SbO(PO4) in C2/c, #15 | HSE06 | computed smallest valence-to-conduction band separation at the same k-point: 4.90 eV | computed energy gap including spin-orbit interaction: 4.90 eV